First-principles data

[r²SCAN] Nb2Mn4Si5 in Ibam, no. 72: shear modulus G = 103 GPa, Young's modulus = 253 GPa, Poisson's ratio = 0.23, density ρ = 6.22 g cm⁻³, K = 155 GPa, AU = 0.33